{"formula": "Mg3Pd2Zn2Ga4 intermetallic", "sg": "P-3m1", "xc": "r2SCAN", "spectral reflectance R(λ) at 450 nm [%]": 68, "spectral reflectance R(λ) at 550 nm [%]": 61, "spectral reflectance R(λ) at 633 nm [%]": 63, "spectral reflectance R(λ) at 650 nm [%]": 67}
{"formula": "Pd5Au4Al4", "sg": "I4/m", "xc": "r2SCAN", "Drude plasma energy ħΩ_p [eV]": 5.27, "√⟨v_F²⟩ [×10⁵ m/s]": 7.75, "electrical resistivity times electron MFP [×10⁻¹⁶ Ω m²]": 14.9, "ω_p,min [eV]": 4.96, "maximum Drude plasma frequency [eV]": 5.85, "figure of merit ρλ along the optimal transport axis [×10⁻¹⁶ Ω m²]": 12.8}